Calculated properties

| compound | symmetry | functional | result |
|---|---|---|---|
| cubic Cu2Sb | Fm-3m, No. 225 | r2SCAN | volume of the conventional unit cell 218.0 Å³; number of atoms in the cell 12 |
| trigonal InAl5As3P3 | P3m1, No. 156 | r2SCAN | unit-cell volume 270.2 Å³; number of formula units Z 1; volume per atom 22.52 Å³ |
| tetragonal Ti4Te5 | I4/mmm, No. 139 | r²SCAN+rVV10 | unit cell volume (Z = 2) 420.8 Å³; volume per atom 23.38 Å³ |
| CsMnF2 | Cmcm | r²SCAN+U | conventional cell volume 351.2 Å³; number of atoms in the cell 16 |